* CrMnP (Pnma): r2SCAN meta-GGA field gradient Vzz (Cr) 2.28 ×10²¹ V/m², field gradient's asymmetry (Cr) 0.93, quadrupole coupling size (Cr) 8.27 MHz, highest NQR line (Cr) 4.69 MHz, field gradient Vzz (Mn) -2.73 ×10²¹ V/m², field gradient's asymmetry (Mn) 0.26
* TaWIr6 (P-6m2), (0001) facet, TaIr3 termination above WIr3 and, on the other side, WIr3 termination above TaIr3: r2SCAN meta-GGA mean surface energy 2.84 J/m², mean tensile surface stress averaged over directions 4.4 N/m
* ZnSeF (C2), biaxially strained by +1.6% in the (001) plane: DFT (PBEsol) lowest optical phonon at the zone centre (negative if imaginary) 44.87 cm⁻¹
* AgCNTe (Pnnm): r2SCAN meta-GGA hole mass (harmonic mean over directions) 0.477 m_e, median energy of the optical transitions 5.397 eV
* NaBa4Sb3O12 (Im-3m): HSEsol electronic permittivity 3.82
* Sm4HoN5 (I4): r²SCAN shifted to the HSE06 gap refractive index at long wavelengths 3.33, electronic permittivity 11.1, refractive index at 589 nm 2.82, birefringence at long wavelengths 0.145, birefringence at 589 nm 0.042, onset of direct absorption at 1 per μm 0.97 eV
* La5PdAg4 (P4/mmm): r2SCAN meta-GGA formation energy -0.36 eV per atom
* GdScGe (I4/mmm): r2SCAN meta-GGA plasma frequency 2.22 eV, rms Fermi velocity 3.15 ×10⁵ m/s, resistivity times mean free path 34.2 ×10⁻¹⁶ Ω m², lowest plasma frequency 1.50 eV, highest plasma frequency 2.50 eV, resistivity times mean free path along best axis 27.1 ×10⁻¹⁶ Ω m²